Simulation summary

AgGa5Se8 (C2) by DFT-r2SCAN -> stiffness matrix element C11 71.5 GPa, stiffness matrix element C12 32.9 GPa, stiffness matrix element C13 14.4 GPa, stiffness matrix element C22 63.3 GPa, stiffness matrix element C23 33.2 GPa, stiffness matrix element C33 71.6 GPa
YMgRh (P-62m) by DFT-r2SCAN -> mean atoms-in-molecules (AIM) basin volume for Y 16.6 Å3, mean atoms-in-molecules (AIM) basin volume for Mg 7.3 Å3, mean atoms-in-molecules (AIM) basin volume for Rh 37.8 Å3
CuGeS3 (P21/m, no. 11), calculated at 300 K by r2SCAN+rVV10 -> median group velocity of heat-carrying phonons along the direction of highest thermal conductivity 2.2 km s⁻¹, median τph (heat carriers, highest-κ direction) 7.6 ps
Pd (Fm-3m, no. 225), (3 1 1) surface plane, t_film = 10.5 Å by DFT-r2SCAN -> surface energy σ 1.8 J/m2 [measured: Pd (fcc, Fm-3m): mean surface energy = 2.1 J/m²]
CuNiSn4 (R-3m, no. 166) by optPBE-vdW -> electronic density of states near the Fermi level (within about 0.2 eV) 0.413 states/eV per atom
As2Mg (I4122, no. 98), C_{As} by r2SCAN with HSE06 band edges -> emission FWHM at 300 K for electron capture in charge state 0 0.33 eV
AuS (P21/c, no. 14) by DFT (LDA) (remark: doubtful: it relaxed to a cell whose proportions differ from the given one's by over 8%) -> volume per atom 18 A^3/atom
Br4ClH3K8 (R-3m, no. 166) by r2SCAN+rVV10 -> conduction-band effective mass 0.60 m_e